Computed values

F5 Fr2 Mo1 O1 (I4mm, tetragonal) by r²SCAN+U => mh* along c 43 m0
scheelite-type sodium perrhenate, (101) surface plane, top layer Na, then O, from the bulk band edges by DFT (r2SCAN) => E_vac − E_CBM 3.35 eV
Co4 Fe1 (I4/m, tetragonal) by r²SCAN+SOC => orbital moment of Co for c-axis magnetisation 0.066 μB, orbital contribution to the Co magnetic moment with spins oriented along the a axis 0.065 μB
MgTiN2 (R-3m) by HSE06+SOC => undoped a-axis Seebeck coefficient at 900 K 10 μV/K, intrinsic Seebeck coefficient along the c axis at 600 K -772 μV/K, intrinsic Seebeck coefficient along the c axis at 900 K -463 μV/K
Ga3PSb2 (I-4m2), at 0.5 GPa by DFT (r2SCAN) => lowest optical-branch frequency at the BZ center (negative for an imaginary mode) 49.88 cm⁻¹, average lattice thermal conductivity at 300 K 20.84 W/(m K), 300 K lattice thermal conductivity (LTC) transverse to the c axis 22.68 W/(m K), average lattice thermal conductivity of the isotopically pure crystal at 300 K 21.36 W/(m K)
YS2 (C2/m), at 300 K by DFT (r2SCAN) => a-axis κph within one 100 nm crystallite 6.0 W/(m K), b-axis lattice thermal conductivity of a single 100 nm grain 4.8 W/(m K), κL ∥ c (within one 100 nm grain) 5.1 W/(m K)
Cu2 Ge1 O3 (Imm2, orthorhombic) by DFT (r2SCAN) => CIE L* 49, CIELAB a* 0.00, yellowness (b*) -1, metric chroma C*ab 1
Cr2 Fe1 Se4 (C2/m, monoclinic), (110) surface plane, thickness t = 6.8 Å by hybrid DFT (HSE06) (remark: doubtful: the run may have ended in a false, metastable or unconverged electronic or spin state) => E_vac − EF 5.07 eV